Calculated properties

r²SCAN+rVV10 shifted to the HSE06 gap run on orthorhombic NaH₂SI in Pmma, no. 51 finished: direct optical absorption onset E_onset at 1 μm⁻¹ = 5.00 eV, theoretical onset energy in excess of the band gap Eg = 0.06 eV, direct optical absorption onset E_onset at 10 μm⁻¹ = 5.33 eV, α at 589 nm (direct transitions only) = 0.00 per μm, ideal solar cell efficiency η (thickness L = 0.5 μm, direct absorption) = 0.0 %